First-principles data

| crystal | symmetry | functional | computed E<sub>onset</sub> − E<sub>g</sub> [eV] | direct absorption onset at α = 10 μm⁻¹ [eV] | α at 589 nm (direct transitions only) [per μm] | ideal solar conversion efficiency of a 0.5 micron thick PV cell without phonon-assisted absorption [%] |
|---|---|---|---|---|---|---|
| monoclinic WCdF<sub>6</sub> | C2/m | r2SCAN+U+rVV10 shifted to the HSE06 gap | 0.48 | 6.33 | 0.00 | 4.6 |